Computed values

Holes in NH6AsO4 (I-42d) was studied in r2SCAN + spin-orbit coupling (remark: The holes are so heavy that they may hop rather than move in bands, which the calculation assumes), where its Seebeck coefficient S at T = 600 K and doping concentration 1e+18 cm⁻³ equals 861 μV K⁻¹, its Seebeck coefficient S at T = 600 K and doping concentration 1e+19 cm⁻³ equals 663 μV K⁻¹, its Seebeck coefficient S at T = 600 K and doping concentration 1e+20 cm⁻³ equals 464 μV K⁻¹ and its Seebeck coefficient S at T = 600 K and doping concentration 1e+21 cm⁻³ equals 264 μV K⁻¹. trigonal LiCrSnF6 (P312, no. 149) was studied in hybrid DFT (HSE06), where its calculated band-gap energy equals 4.3 eV. Within hybrid DFT (HSE06), a (010)-oriented monoclinic NH4NaMnP2O7·3H2O surface (Cc, no. 9) (top layer H, then 2 H, from the bulk band edges) is found to have a VBM depth below vacuum of 5.9 eV. monoclinic Zr3NbMn8 (Cm, no. 8) was studied in DFT (r2SCAN), where its calculated band-gap energy equals 0.0 eV. a (01-11)-oriented trigonal Pm2Cd3F12 surface (P-3, no. 147) was studied in r2SCAN+rVV10, where its specific surface energy equals 0.9 J m⁻². Within hybrid DFT (HSE06), a (0001)-oriented rhombohedral MnSnF6 surface (R-3, no. 148) (top layer half a plane of Mn, then 3 F, from the bulk band edges) is found to have a CBM depth below vacuum of 5.0 eV. monoclinic Ti2V2N3 (C2/m, no. 12) was studied in DFT (r2SCAN), where its V–N nearest-neighbor distance equals 2.00 Å and its Ti–N nearest-neighbor distance equals 2.06 Å. Within r2SCAN+U+rVV10, monoclinic CoPtCl6 (C2/c, no. 15) is found to have a largest sphere-integrated spin magnetisation of 2.67 Bohr magnetons. Within PET-OMat-S (machine-learned potential), monoclinic NiCo4Pd (P2/m, no. 10) is found to have a softest optical mode frequency at q = 0 (negative if unstable) of 93.91 cm^-1. rhombohedral MgCd2WO6 (R3, no. 146) (under 5 GPa pressure) was studied in DFT (PBEsol), where its volume per atom equals 11 Å3/atom. Within r2SCAN+U, 1:2 ordered perovskite Ba3NiNb2O9 is found to have a B/G of 1.78, a longitudinal wave velocity of 6.34 km s⁻¹, a transverse sound velocity of 3.60 km s⁻¹, a vm of 4.00 km s⁻¹, a Debye temperature θD of 499 K and a κL,min of 1.3 W m⁻¹ K⁻¹. Within DFT (r2SCAN), NaTl3Cu4Te2O12 (C2/m) is found to have a constant-volume specific heat capacity at 298 K of 0.330 J g⁻¹ K⁻¹.